Calculated properties

Within r2SCANh, Mo₂O₃ (molybdenum(III) oxide) [R3̄c] is found to have a conventional cell volume (hexagonal axes, Z = 6) of 321.0 Å³.